cubic aluminum arsenide (110) with a cubic cesium(110) overlayer / r²SCAN+rVV10 (remark: this method failed a lab check: work of separation) / work of separation (WoS): 0.69 J/m²
trigonal CaCd2Sb2(0001) with a cubic magnesium aluminate (100) overlayer / r²SCAN+rVV10 / shortest nearest-neighbour distance across the interface: 2.17 angstrom